amorphous Al21.7Si14.6Hf5.4O29.1N29.1 was studied in r²SCAN+rVV10 (remark: a learned potential made the glass), where its phonon heat capacity C_v(100 K) in the harmonic approximation equals 0.163 kJ/(kg K), its phonon heat capacity C_v(150 K) in the harmonic approximation equals 0.281 kJ/(kg K), its phonon heat capacity C_v(200 K) in the harmonic approximation equals 0.387 kJ/(kg K), its phonon heat capacity C_v(250 K) in the harmonic approximation equals 0.476 kJ/(kg K), its phonon heat capacity C_v(300 K) in the harmonic approximation equals 0.548 kJ/(kg K) and its phonon heat capacity C_v(400 K) in the harmonic approximation equals 0.651 kJ/(kg K).
Ta7Zr (space group #123) was studied in DFT-HSE06, where its frequency of the lowest Γ-point optical mode (negative values denote imaginary frequencies) equals 52.83 1/cm.
Within DFT-r2SCAN, C5Ta2Ti4 (space group #12) is found to have an elastic constant C46 of 23.9 GPa.
OSeSr2 (space group #129) was studied in r²SCAN+rVV10, where its calculated direct band gap equals 2.82 eV.
La2MgAg4Zn3 (space group P-4m2) was studied in DFT-r2SCAN, where its small-sphere absorption in water over the 400–700 nm range equals 28 μm²/μm³ and its small-sphere absorption in water over the 700–1350 nm range equals 4.4 μm²/μm³.
Within r²SCAN + spin-orbit coupling, n-type carriers in Ag2O2Pb (space group #15) is found to have a Seebeck coefficient (1e+18 cm⁻³ doping, 300 K) of -424 μV K⁻¹, a Seebeck coefficient (1e+19 cm⁻³ doping, 300 K) of -232 μV K⁻¹, a Seebeck coefficient (1e+20 cm⁻³ doping, 300 K) of -80 μV K⁻¹ and a Seebeck coefficient (1e+21 cm⁻³ doping, 300 K) of -32 μV K⁻¹.
Within DFT-PBEsol, arsenopyrite-type P2Rh (space group #14) is found to have a heat of formation of -0.47 eV/atom.
As measured, Al5Er3O12 (Ia-3d) has a Debye temperature of 630 K. Within DFT (LDA), Al5Er3O12 (space group #230) is found to have a longitudinal elastic wave velocity of 7.30 km/s, a v_T of 4.16 km/s and a Debye temperature of 633 K.
GeRaS3 (space group #14) was studied in r²SCAN+rVV10, where its density equals 4.76 g cm⁻³, its energy above the lowest-energy combination of other phases equals -8 meV/atom and its atomisation energy per atom equals 4.31 eV/atom.
W2Mo3N5 (space group P-6m2) was studied in TM, where its mean atomic volume equals 10.2 Å³/atom.
AlIn3La3 (space group #12) was studied in DFT-r2SCAN, where its J_s equals 0.070 T and its spin polarization ratio at the Fermi level equals 51 %.
Within DFT-r2SCAN, AlSi4Y4 (space group #12) is found to have a zz component of the Al electric-field-gradient tensor in its principal axis system of -1.90 ×10²¹ V/m², an electric field gradient asymmetry η at the aluminum nucleus of 0.12, a modulus of the aluminum nuclear quadrupole coupling e²Qq/h of 6.73 MHz and a highest Al NQR frequency of 2.01 MHz.